Computed values

| compound | space group | system | method | result |
|---|---|---|---|---|
| Hf3TiRu2 | P4/mmm, No. 123 | - | DFT-r2SCAN | states at the Fermi level 0.68 per eV per atom |
| KSO2Br | Pmmn, No. 59 | - | r2SCAN+rVV10 | hole mass (along a) 0.22 m_e; hole mass (along b) 21 m_e; hole mass (along c) 31 m_e |
| YMnRuC2 | I-4m2, No. 119 | - | DFT-r2SCAN | nearest neighbours (Mn–C) 2.07 Å; nearest neighbours (Ru–C) 2.07 Å; nearest neighbours (Y–C) 2.90 Å |
| ScMn3Ni8 | P3m1, No. 156 | - | DFT-r2SCAN | states at the Fermi level per eV per atom of its element (Sc 3d) 0.54; states at the Fermi level per eV per atom of its element (Mn 3d) 0.34; states at the Fermi level per eV per atom of its element (Ni 3d) 1.07 |
| Sr2Cu9Al | Cmmm | - | DFT-r2SCAN | permittivity at 633 nm (ε1) -11; permittivity at 633 nm (ε2) 8.6 |
| CsNa3Li12Ge4O16 | I4/m, No. 87 | - | DFT-r2SCAN | highest phonon frequency 831 cm-1; highest longitudinal phonon frequency at gamma 831 cm-1; mean phonon frequency 373 cm-1; Debye temperature of the mean phonon frequency 716 K; widest phonon gap 112 cm-1; zero point energy 69.5 meV/atom |
| alpha-Na2S2 | - | - | DFT-r2SCAN | mean electron effective mass 0.41 m_e |
| Co2PtTe4 | Fd-3m, No. 227 | - | DFT-r2SCAN | colour CIELAB (L*) 76; colour CIELAB (a*) -2; colour CIELAB (b*) 3; colour CIELAB (C*) 4 |
| InF | P4/nmm, No. 129 | (101) slab, F termination above In | r2SCAN+rVV10 | surface energy 0.3 J/m2 |
| LiPd4Zn8 | I4/mmm | - | DFT-r2SCAN | net magnetic moment 0.0 μB/atom |
| cubic K2PtBr6 | Fm-3m | - | DFT-HSE06 | electronic permittivity 3.85; refractive index 1.96; birefringence 0.000; reflectance below the gap 0.106; electronic polarisability 31.1 Å³ per formula unit |
| CuAl3P2Se2 | P-4m2, No. 115 | copper vacancy, at the chemical potential limit most favorable to the defect | r2SCAN with HSE06 band edges | formation energy with Fermi level at valence band top (charge 0) 0.85 eV; formation energy with Fermi level at valence band top (charge -1) 1.03 eV |